First-principles data

Formula; Symmetry; Theory; Remark; Result
Ba2SmPaO6; No. 225; DFT-PBEsol; another spin order may be lower; magnetic moment per formula unit 5.0 μB
Cs2Os2OF10; P2/c; DFT-r2SCAN; -; total moment μ_tot 0.00 μB per formula unit
PtHgZn; No. 47; r2SCAN+rVV10; -; total spin moment 0.00 μB per formula unit
zircon-type LuPO4; -; DFT-r2SCAN; -; magnetic moment 0.00 μB/formula unit
CuCrS2; No. 160; DFT (LDA); other calculations of this phase find no net moment; total moment μ_tot 3.00 μB per formula unit
Co3Al2Fe; P-3m1; DFT-PBEsol; -; net moment 5.03 μB/formula unit
TiMoH4; No. 166; DFT-r2SCAN; -; net moment 0.00 μB/formula unit
KMoH2Cl8; No. 2; r2SCAN+U+rVV10; -; magnetic moment 1.00 μB per formula unit
Ag2ZnZr2F14; C2/m; DFT-r2SCAN; -; total magnetic moment per formula unit 0.00 μB
Cu2Co2AsSb; No. 99; DFT-PBEsol; -; total spin moment per formula unit 0.03 μB
CuCo2P2N5; No. 36; r2SCAN+rVV10; -; total spin moment 0.00 μB per formula unit
Ba4TiTe2O12; No. 166; DFT-r2SCAN; -; total magnetic moment per formula unit 0.00 μB